V₂Ni₂GeSi in P4mm, tetragonal by DFT-PBEsol => density of electronic states g(E) within roughly 0.2 eV on either side of the Fermi level 0.978 states/eV per atom, Voigt–Reuss–Hill shear modulus 76.03 GPa, Hill Young's modulus EH 202.4 GPa, c11 257.7 GPa, c12 177.3 GPa, c13 153.6 GPa
In₂PdNi in P4/mmm, tetragonal by hybrid DFT (HSE06) => density of electronic states g(E) within roughly 0.2 eV on either side of the Fermi level 0.326 states/eV per atom, Fermi velocity averaged over the Fermi surface 9.525 10⁵ m/s
BaAg₃Ga in I4mm, tetragonal by hybrid DFT (HSE06) => density of electronic states g(E) within roughly 0.2 eV on either side of the Fermi level 0.402 states/eV per atom
CaSc₃ in P6̄m2, hexagonal by SCAN => density of electronic states g(E) within roughly 0.2 eV on either side of the Fermi level 1.703 states/eV per atom, Fermi velocity averaged over the Fermi surface 1.240 10⁵ m/s
Heusler MnCo₂Si, (001) in-plane biaxial strain of +1.2% by DFT (r2SCAN) => density of electronic states g(E) within roughly 0.2 eV on either side of the Fermi level 0.284 states/eV per atom, Fermi velocity averaged over the Fermi surface 5.605 10⁵ m/s, spin polarisation near the Fermi level 98.15 %, maximum local spin moment 3.171 μB, strain energy Es 3.489 meV/atom, mean in-plane stress σ∥ (positive = tensile) 4.197 GPa; vs experimental value: unstrained MnCo2Si (L21, Fm-3m): ordered moment = 3.6 μB (for Mn)
Zr₂Co₃Ni in R3̄m, rhombohedral, +1.5% (101̄0) biaxial strain, out-of-plane dimension fixed by DFT (LDA) => density of electronic states g(E) within roughly 0.2 eV on either side of the Fermi level 1.321 states/eV per atom
Zr₂SiC in P6₃/mmc, hexagonal by MS-PBEl => density of electronic states g(E) within roughly 0.2 eV on either side of the Fermi level 0.348 states/eV per atom
Ir in R-3m by DFT (LDA) => density of electronic states g(E) within roughly 0.2 eV on either side of the Fermi level 1.033 states/eV per atom, Fermi velocity averaged over the Fermi surface 5.535 10⁵ m/s, structural energy difference ΔE relative to the fcc phase 55.72 meV/atom
PdAuAgSn in I4̄m2, tetragonal by DFT (LDA) => density of electronic states g(E) within roughly 0.2 eV on either side of the Fermi level 0.366 states/eV per atom, Fermi velocity averaged over the Fermi surface 9.401 10⁵ m/s
MoPd2 in I4/mmm by optB88-vdW => density of electronic states g(E) within roughly 0.2 eV on either side of the Fermi level 0.929 states/eV per atom, Fermi velocity averaged over the Fermi surface 2.031 10⁵ m/s
Co₃CuAl₂ in Cm, monoclinic by DFT (r2SCAN) (remark: doubtful: it relaxed to a cell whose proportions differ from the given one's by over 8%) => density of electronic states g(E) within roughly 0.2 eV on either side of the Fermi level 0.673 states/eV per atom, spin polarisation near the Fermi level -53.14 %, maximum local spin moment 1.879 μB
Hf5Mn4Co in P4/mmm by DFT (LDA) => density of electronic states g(E) within roughly 0.2 eV on either side of the Fermi level 1.090 states/eV per atom, spin polarisation near the Fermi level -32.57 %, maximum local spin moment 0.776 μB
Hg₈Ge in I4/mmm, tetragonal, at the lattice parameters of Au₈Ge by DFT (r2SCAN) (remark: doubtful) => density of electronic states g(E) within roughly 0.2 eV on either side of the Fermi level 0.254 states/eV per atom
CdRhNiIn in F4̄3m, cubic by hybrid DFT (HSE06) => density of electronic states g(E) within roughly 0.2 eV on either side of the Fermi level 0.460 states/eV per atom, Fermi velocity averaged over the Fermi surface 5.761 10⁵ m/s, c11 124.8 GPa, c12 154.2 GPa, c44 78.95 GPa
LaNiRuSn₂ in P4/nmm, tetragonal by vdW-DF => density of electronic states g(E) within roughly 0.2 eV on either side of the Fermi level 0.585 states/eV per atom
AgSb₃ (101̄0) surface in R3̄m, rhombohedral, 12.1 Å thick layer by DFT (LDA) => density of electronic states g(E) within roughly 0.2 eV on either side of the Fermi level 0.340 states/eV per atom